- Ni9Hf2Te (space group P4/mmm): DFT (r2SCAN) unit cell volume (Z = 1) 152.2 Å³
- NiReSb (space group F-43m): rSCAN unit cell volume (Z = 4) 199.1 Å³, volume per atom 16.59 Å³